First-principles data

[r2SCAN+rVV10 with HSE06 band edges] I-42m Cu2ZnGeS4(001) on Pnma Sb2S3(100): valence-band offset (Cu₂ZnGeS₄ minus Sb₂S₃) = 0.816 eV, conduction-band offset (Cu₂ZnGeS₄ minus Sb₂S₃) = 0.693 eV